DFT results

According to r2SCAN, NpAsTe (space group P21/m, monoclinic) has a total spin moment per formula unit of 0.00 μB.

According to WC, HfFeAs (space group P-62m) (remark: not the ground state) has a total spin moment per formula unit of 1.05 μB.